Computed values

When Hf<sub>15</sub>AsO<sub>32</sub> (P1) is calculated with DFT (r2SCAN), the net magnetic moment is 0.00 μB per formula unit.
When D022 VPt3 (I4/mmm) is calculated with DFT (PBEsol), the magnetic moment is 0.48 μB/formula unit.
We ran DFT-LDA on TiNb3O8 (P-3m1) and found that its net magnetic moment is 0.00 μB/formula unit.
We ran r2SCAN+U on LiWP2O7 (C2) and found that its magnetic moment per formula unit is 0.00 μB.
When U<sub>2</sub>N<sub>2</sub>Se (P-3m1) is calculated with DFT (r2SCAN), the net magnetic moment is 0.00 μB/formula unit.
We ran DFT (PBEsol) on polar lithium osmate and found that its net moment is 0.00 μB/formula unit.
We ran r2SCAN+rVV10 on Fr3Ra2SbBr4 (P4/mmm) and found that its magnetic moment is 0.00 μB/formula unit.
We ran DFT-LDA on Ti<sub>2</sub>Nb<sub>2</sub>W<sub>2</sub>Zn (I4mm) and found that its net magnetic moment is 0.00 μB per formula unit.
When Ho<sub>5</sub>In<sub>3</sub> (I4/m) is calculated with DFT (r2SCAN) (remark: 4f moments left out; the magnetic order is undecided), the magnetic moment is 1.24 μB per formula unit.
When ZrTi<sub>5</sub>Ir<sub>6</sub> (Immm) is calculated with DFT (r2SCAN), the M<sub>tot</sub> is 0.00 μB per formula unit.
When Fe<sub>6</sub>Co<sub>2</sub>MnNi (P4mm) is calculated with DFT (PBEsol) (remark: another spin order may be lower), the magnetic moment per formula unit is 19.88 μB.
When MgHg30Be8TcSe40 (P1) is calculated with r2SCAN+rVV10 (remark: the magnetic order is undecided), the total spin moment per formula unit is 0.00 μB.
When L12 Mn<sub>3</sub>Ir (Pm-3m) is calculated with DFT (r2SCAN), the net moment is 3.70 μB/formula unit.
We ran DFT (r2SCAN) on barberiite (NH<sub>4</sub>BF<sub>4</sub>) and found that its total magnetic moment per formula unit is 0.00 μB.
We ran DFT (r2SCAN) on Pb<sub>5</sub>Nb<sub>3</sub>O<sub>12</sub>F (P6<sub>3</sub>/m) and found that its total magnetic moment per formula unit is 0.00 μB.
We ran WC on thallium cobalt trichloride (P6<sub>3</sub>/mmc) (remark: other calculations of this phase find no net moment) and found that its net moment per formula unit is 3.00 μB.
When TaIr (P4/mmm) is calculated with DFT (r2SCAN), the net moment per formula unit is 0.00 μB.
We ran DFT (r2SCAN) on Y2ScGa6 (P6/mmm) and found that its M<sub>tot</sub> is 0.00 μB per formula unit.
We ran DFT (r2SCAN) on Co2SbO6 (P-31m) and found that its magnetic moment per formula unit is 1.00 μB.
When Ba<sub>3</sub>Sr(O<sub>2</sub>)<sub>4</sub> (C2/m) is calculated with r2SCAN+rVV10, the net magnetic moment per f.u. is 0.00 μ_B.
When TlCuZrS<sub>3</sub> (Cmcm) is calculated with DFT (PBE), the net magnetic moment per f.u. is 0.00 μ_B.
When Zr<sub>6</sub>CuBi<sub>2</sub> (P-62m) is calculated with DFT (PBEsol), the magnetic moment is 0.00 μB/formula unit.
When Hf<sub>3</sub>Au<sub>8</sub>In<sub>13</sub> (R3m) is calculated with DFT (r2SCAN), the net magnetic moment is 0.00 μB/formula unit.
When Y<sub>13</sub>Mg<sub>2</sub> (P-1) is calculated with DFT (r2SCAN), the net magnetic moment per f.u. is 0.00 μ_B.